DFT results

Fe5MoGe2 in P-4m2 by r2SCAN → cell volume V 104.3 Å³, number of formula units Z 1
orthorhombic Cr5V in Cmmm by r²SCAN+rVV10 → cell volume V (12 atoms) 138.0 Å³
monoclinic AgCr2Na2O8 in C2/m by r²SCAN+U → cell volume V (Z = 2) 341.1 Å³
Mg4SiGeO8 in F-43m by PBEsol → cell volume V 547.2 Å³, number of formula units Z 4
tetragonal CaGa6Pd in P4/mmm by r2SCAN → cell volume V (Z = 1) 150.0 Å³, volume per atom 18.75 Å³
tetragonal BeCd2S2Se in I-4m2 by r2SCAN → cell volume V (Z = 2) 267.4 Å³, volume per atom 22.29 Å³
orthorhombic HfSiTi in Ima2 by BEEF-vdW → cell volume V (Z = 4) 205.9 Å³
rhombohedral AgLi in R-3m by PET-OMAD-S (machine-learned potential) → cell volume V (hexagonal axes) 89.99 Å³, number of atoms in the cell 6
monoclinic AgAl8IrPt4 in P2/m by rev-vdW-DF2 → cell volume V (14 atoms) 219.4 Å³
tetragonal MgSi3Sr in I4mm by PBEsol → cell volume V (10 atoms) 209.1 Å³
hexagonal CSi3 in P-6m2 by r2SCAN → cell volume V 121.7 Å³, number of formula units Z 2, volume per atom 15.22 Å³
C12H8Br2AuN4 in P-1 by r²SCAN+D3(BJ) → cell volume V (Z = 1) 337.8 Å³, volume per atom 12.51 Å³
tetragonal AlMg in P4/mmm by r2SCAN → cell volume V 37.72 Å³, number of atoms in the cell 2
monoclinic Al2AsGa3P4 in Cm by r2SCAN → cell volume V 416.0 Å³, number of formula units Z 2
monoclinic Al3As2Cd3SbSe3 in Cm by PET-MAD-S 1.6 (machine-learned potential) → cell volume V (Z = 2) 638.3 Å³
lonsdaleite germanium by PBEsol → cell volume V (4 atoms) 91.80 Å³